Simulation summary

- Be11C4N2 in R-3m: r²SCAN+rVV10 mass per unit volume 2.41 g/cm3, E_hull (compound itself excluded from the hull) 60 meV atom⁻¹, energy of cohesion 5.41 eV per atom
- HgCl2 in R-3m: r²SCAN+rVV10 enthalpy of formation -0.82 eV per atom; vs observed: HgCl2 (HgCl2 type, Pnma): formation enthalpy -55 kcal/mol (298 K)